Computed values

CdNa2S3SeSi (space group Cm) | PET-OMAD-S (machine-learned potential) | unit cell volume (16 atoms) 336.4 Å³
AsLa6P4 (space group Cmcm) | r2SCAN+rVV10 | unit-cell volume (44 atoms) 1272 Å³